{"compound": "Sb₄In₂Se₃S₅Cl₂", "space_group": "P1", "method": "PBEsol", "remark": "doubtful", "unit cell volume (Z = 1) [Å³]": 366.0}
{"compound": "IrHoSi", "space_group": "Pnma", "method": "r2SCAN", "volume of the unit cell [Å³]": 211.6, "number of atoms in the cell": 12}
{"compound": "TiSrSi₂O₇", "space_group": "C2", "method": "r2SCAN", "unit cell volume (Z = 2) [Å³]": 261.4}
{"compound": "Ge2BiSb3Se8", "space_group": "C222", "method": "MACE-MPA-0 (machine-learned potential)", "volume of the unit cell (28 atoms) [Å³]": 757.6}
{"compound": "SnIn₄S₄", "space_group": "Pa-3", "method": "LDA", "volume of the conventional unit cell [Å³]": 1832, "number of formula units Z": 8}
{"compound": "nickel tellurite", "space_group": "R-3", "method": "r2SCAN+rVV10", "unit-cell volume (hexagonal axes) [Å³]": 424.5, "number of formula units Z": 6}
{"compound": "WLaSrRbO₆", "space_group": "F-43m", "method": "PBE", "volume of the conventional unit cell [Å³]": 644.1, "number of atoms in the cell": 40, "volume per atom [Å³]": 16.10}
{"compound": "Co₃CaSi₇", "space_group": "R-3c", "method": "r2SCAN", "cell volume (hexagonal axes) [Å³]": 871.9, "number of atoms in the cell": 66}
{"compound": "Ta₃Hf", "space_group": "P-6m2", "method": "PET-OMAD-S (machine-learned potential)", "cell volume V (4 atoms) [Å³]": 75.16}
{"compound": "NiPt₂Co", "space_group": "P4/mmm", "method": "PBEsol", "volume of the conventional unit cell [Å³]": 51.69, "number of formula units Z": 1}
{"compound": "AlPt₆Ta", "space_group": "P4/mmm", "method": "PBEsol", "unit cell volume [Å³]": 120.2, "number of formula units Z": 1}
{"compound": "Ti₄Mg₂C₃O₃", "space_group": "C2/m", "method": "r2SCAN", "conventional cell volume [Å³]": 1417, "number of formula units Z": 12}
{"compound": "Al₄GaAs₄Sb", "space_group": "R3m", "method": "MACE-MPA-0 (machine-learned potential)", "cell volume V (hexagonal axes) [Å³]": 732.9, "number of atoms in the cell": 30}
{"compound": "FeNi5Ge3", "space_group": "P63/mcm", "method": "r2SCAN", "conventional cell volume [Å³]": 211.1, "number of atoms in the cell": 18}
{"compound": "ScGaY₄N₆", "space_group": "C2/m", "method": "PET-OMat-S (machine-learned potential)", "cell volume V [Å³]": 325.3, "number of atoms in the cell": 24, "volume per atom [Å³]": 13.55}
{"compound": "sodium fluoroborate", "space_group": "I-4", "method": "PBE", "volume of the unit cell [Å³]": 267.7, "number of formula units Z": 2}